compound, symmetry, case, method, conduction-band effective mass [m_e]
Pr2SmN3, #164, -, r²SCAN, 0.12
Mn2NbO3(PO4), #8, -, r2SCAN+U, 7.70
Rb2WCl6, C2/m, -, r2SCAN+U+rVV10, 5.40
Cd2ZnS2Se, #156, at 4.5 GPa, r²SCAN, 0.15